compound	space group	functional	remark	result
VW₂HfN₂	P4mm	PET-OMat-S (machine-learned potential)	-	unit cell volume (6 atoms) 73.61 Å³
PdSrSi	P6₃/mmc	PET-MAD-S 1.6 (machine-learned potential)	-	conventional cell volume (6 atoms) 141.7 Å³
AgNaBr₂	R-3m	r2SCAN meta-GGA	-	unit cell volume (hexagonal axes) 303.0 Å³; number of atoms in the cell 12; volume per atom 25.25 Å³
PtPd₂Ac₂K	Cmcm	r²SCAN+rVV10	-	conventional cell volume 674.4 Å³; number of formula units Z 4
OsCdCl₆	R-3	DFT (PBEsol)	-	unit cell volume (hexagonal axes, Z = 3) 537.5 Å³
NiAu₂PtSi₄	Pm	MACE-MPA-0 (machine-learned potential)	-	unit cell volume 132.5 Å³; number of atoms in the cell 8
SnSrBa₂Te₄	Amm2	HSE06 hybrid DFT	-	unit cell volume (Z = 4) 1283 Å³
Ca2As	I4/mmm	r²SCAN+rVV10	-	cell volume V 323.2 Å³; number of atoms in the cell 12
Ce3Cu3Sb4	I-43d	r2SCAN meta-GGA	-	unit cell volume 943.2 Å³; number of atoms in the cell 40; volume per atom 23.58 Å³
PbInScI₆	P312	OFR2	-	unit cell volume 376.8 Å³; number of atoms in the cell 9
In₄AuAg	Amm2	DFT (PBEsol)	-	unit cell volume 1073 Å³; number of formula units Z 8
Na₂KAsO₄	I-42m	r2SCAN meta-GGA	-	cell volume V 238.0 Å³; number of atoms in the cell 16
PdSrTe	F-43m	PET-OMat-S (machine-learned potential)	-	unit-cell volume (12 atoms) 333.0 Å³; volume per atom 27.75 Å³
Heusler ScCu2In	Fm-3m	DFT-LDA	-	cell volume 243.9 Å³; number of formula units Z 4
SnNi₆Sc₄Ge₃	Pm	r2SCAN meta-GGA	-	volume of the unit cell 213.8 Å³; number of formula units Z 1
MgZn3GeO6	R3m	RPBE	-	unit cell volume (hexagonal axes, 33 atoms) 396.1 Å³
FeNaKGeO₄	I-4	r²SCAN+U	-	conventional cell volume (Z = 2) 220.2 Å³
AlS	R3m	r2SCAN meta-GGA	-	conventional cell volume (hexagonal axes, 12 atoms) 272.8 Å³
Ga₂AlInTeSe₃	Cm	r²SCAN+D3(BJ)	-	cell volume 440.9 Å³; number of atoms in the cell 16
CoRbSe₂	I-4m2	HISS	-	conventional cell volume (8 atoms) 202.9 Å³; volume per atom 25.36 Å³
V₂Ti₄W₂Ta	C2/m	MACE-MPA-0 (machine-learned potential)	-	unit-cell volume 289.2 Å³; number of atoms in the cell 18; volume per atom 16.07 Å³
Ga₄Ba	I4/mmm	r²SCAN+SOC	-	conventional cell volume (10 atoms) 223.6 Å³; volume per atom 22.36 Å³
TaWS2Se2	P3m1	PBE+D3(BJ)	-	conventional cell volume 115.8 Å³; number of atoms in the cell 6; volume per atom 19.30 Å³
Ga₄Au₄PdNi₃Pt₄	I4mm	DFT (PBEsol)	-	cell volume V 456.4 Å³; number of atoms in the cell 32; volume per atom 14.26 Å³
L10 MnPd	P4/mmm	DFT (PBEsol)	not the ground state	volume of the unit cell 28.91 Å³; number of atoms in the cell 2
SnCu₂MgSe₄	C2/m	DFT (PBE)	-	cell volume 336.9 Å³; number of atoms in the cell 16
Al₃NiY₃Ge₂	P-62m	MS2	-	conventional cell volume 171.6 Å³; number of formula units Z 1; volume per atom 19.06 Å³
β-GaN	-	rSCAN	-	volume of the conventional unit cell (Z = 4) 93.51 Å³
CsMgSbBr6	P312	r2SCAN meta-GGA	-	unit cell volume (Z = 1) 359.7 Å³
MnP-type MoAs	-	r2SCAN meta-GGA	-	unit cell volume (8 atoms) 130.2 Å³
Al₃In₂AsSb₄	Cm	r2SCAN meta-GGA	-	conventional cell volume 603.8 Å³; number of atoms in the cell 20; volume per atom 30.19 Å³
Pb₂OF₂	P4₂/nmc	r²SCAN+rVV10	-	unit cell volume 372.6 Å³; number of formula units Z 4